DFT results

| Compound | Space group | System | Functional | Energy of substitution [eV] |
|---|---|---|---|---|
| cubic YRuGa3 | #221 | Ga-site Pb (14-fold site), substituted fraction x = 1/18 | MACE-MPA-0 (machine-learned potential) | 0.36 |